{"formula": "C6H10N18O2", "sg": "P-1, #2", "xc": "r2SCAN+rVV10", "energy above the ground-state hull [meV/atom]": 364, "cohesion energy [eV/atom]": 4.43, "density ρ [g/cc]": 1.74}
{"formula": "BaPaBr6", "sg": "C2/m", "xc": "r2SCAN+rVV10", "energy above the ground-state hull [meV/atom]": 57, "cohesion energy [eV/atom]": 4.20, "density ρ [g/cc]": 4.59, "energy of formation including the spin-orbit interaction [eV/atom]": -1.953}
{"formula": "Cs3NbOS3", "sg": "R3m", "xc": "r2SCAN+rVV10", "energy above the ground-state hull [meV/atom]": 0.0, "cohesion energy [eV/atom]": 4.40, "density ρ [g/cc]": 3.84}
{"formula": "ZrY2Se5", "sg": "Pnma, #62", "xc": "r2SCAN", "energy above the ground-state hull [meV/atom]": 42, "cohesion energy [eV/atom]": 5.24, "density ρ [g/cc]": 5.87}
{"formula": "francisite-type BiCu3O8Se2Br", "xc": "r2SCAN+U+rVV10", "energy above the ground-state hull [meV/atom]": 0.0, "density ρ [g/cc]": 5.75, "energy of formation including the spin-orbit interaction [eV/atom]": -0.949}
{"formula": "MgBe2H6", "sg": "Ibam", "xc": "r2SCAN", "energy above the ground-state hull [meV/atom]": 22, "cohesion energy [eV/atom]": 2.72, "density ρ [g/cc]": 0.93}
{"formula": "LaTa3O9", "sg": "P21/m", "xc": "r2SCAN", "energy above the ground-state hull [meV/atom]": 0.0, "cohesion energy [eV/atom]": 7.42, "density ρ [g/cc]": 8.01, "energy of formation including the spin-orbit interaction [eV/atom]": -3.312}
{"formula": "V4OF11", "sg": "P-1", "xc": "r2SCAN+U", "energy above the ground-state hull [meV/atom]": 0.0, "density ρ [g/cc]": 3.55}
{"formula": "GaHgF6", "sg": "P-1, #2", "xc": "r2SCAN", "energy above the ground-state hull [meV/atom]": 68, "cohesion energy [eV/atom]": 3.09, "density ρ [g/cc]": 6.02, "energy of formation including the spin-orbit interaction [eV/atom]": -2.024}
{"formula": "CoOs2F12", "sg": "P-1", "xc": "r2SCAN+U+rVV10", "energy above the ground-state hull [meV/atom]": 0.0, "density ρ [g/cc]": 5.82, "energy of formation including the spin-orbit interaction [eV/atom]": -2.058}
{"formula": "C9H6FeO8", "sg": "P-1, #2", "xc": "r2SCAN+rVV10", "energy above the ground-state hull [meV/atom]": 334, "cohesion energy [eV/atom]": 5.18, "density ρ [g/cc]": 1.83}
{"formula": "UY2O6", "sg": "Immm, #71", "xc": "r2SCAN", "energy above the ground-state hull [meV/atom]": 0.0, "cohesion energy [eV/atom]": 7.16, "density ρ [g/cc]": 7.57, "energy of formation including the spin-orbit interaction [eV/atom]": -3.767}